Crystal & Symmetry & Theory & Result \\
\hline
Ti5TcO12 & P-421m & r²SCAN & volume of the unit cell (36 atoms) 378.7 Å³ \\
Ta2CAs & P63/mmc & r²SCAN & volume of the unit cell 113.6 Å³; number of atoms in the cell 8; volume per atom 14.20 Å³ \\
Pt3In & P63/mmc & PET-OMAD-S (machine-learned potential) & volume of the unit cell (Z = 2) 127.8 Å³ \\
Ti$_{3}$Ga & No. 139 & GGA-PBEsol & volume of the unit cell 126.3 Å³; number of atoms in the cell 8 \\
In$_{5}$Si & No. 10 & PET-OMat-S (machine-learned potential) & volume of the unit cell (Z = 1) 156.1 Å³ \\
ordered InP$_{0.875}$As$_{0.125}$ & No. 42 & GFN1-xTB (tight binding) & volume of the unit cell 1714 Å³; number of atoms in the cell 64 \\
LuV$_{2}$ & No. 191 & DFT-LDA & volume of the unit cell 49.75 Å³; number of formula units Z 1; volume per atom 16.58 Å³ \\
PtPdGeSi & No. 6 & BLYP & volume of the unit cell (Z = 2) 139.0 Å³ \\
NbSe2H & R3m & PET-MAD-S 1.6+D3(BJ) (machine-learned potential) & volume of the unit cell (hexagonal axes) 199.4 Å³; number of atoms in the cell 12 \\
B2 cobalt aluminide & - & HSE & volume of the unit cell 22.17 Å³; number of atoms in the cell 2 \\
LiNiO6I & P312 & LDA+U & volume of the unit cell (9 atoms) 94.29 Å³; volume per atom 10.48 Å³ \\
ScInZnSe3 & P21/m & r²SCAN & volume of the unit cell (12 atoms) 311.0 Å³ \\
Li$_{2}$Zn$_{2}$GaAlAs$_{4}$ & No. 121 & r²SCAN & volume of the unit cell 389.6 Å³; number of atoms in the cell 20; volume per atom 19.48 Å³ \\
Pd$_{5}$Al$_{3}$ & No. 65 & r²SCAN & volume of the unit cell 229.4 Å³; number of atoms in the cell 16; volume per atom 14.34 Å³ \\
Mn$_{4}$Zn$_{3}$GaGe$_{4}$ & No. 38 & MACE-MPA-0 (machine-learned potential) & volume of the unit cell 357.0 Å³; number of atoms in the cell 24 \\
MgV$_{2}$O$_{6}$ (magnesium metavanadate) & No. 12 & r²SCAN & volume of the unit cell (Z = 2) 233.3 Å³ \\
A15 Nb$_{3}$Si & No. 223 & SevenNet-l3i5 (machine-learned potential) & volume of the unit cell (8 atoms) 135.1 Å³ \\
MgZnO$_{2}$ & No. 156 & rigid-ion Morse (force field) & volume of the unit cell 47.37 Å³; number of formula units Z 1 \\
Ca5Pt2Sn & I4/mcm & r²SCAN & volume of the unit cell 883.1 Å³; number of formula units Z 4; volume per atom 27.60 Å³ \\
Ti$_{2}$H$_{5}$ & No. 123 & r²SCAN & volume of the unit cell 43.54 Å³; number of atoms in the cell 7; volume per atom 6.220 Å³ \\
NaCl-type molybdenum mononitride & - & GGA-PBE & volume of the unit cell (Z = 4) 82.22 Å³ \\
Ba$_{3}$In$_{2}$O$_{5}$Se & No. 123 & DFT-LDA & volume of the unit cell 198.2 Å³; number of formula units Z 1 \\
TiAg & No. 227 & PET-OMat-S (machine-learned potential) & volume of the unit cell (Z = 16) 562.7 Å³; volume per atom 17.59 Å³ \\
TiZrSnC & No. 187 & GGA-PBEsol & volume of the unit cell 128.6 Å³; number of formula units Z 2; volume per atom 16.07 Å³ \\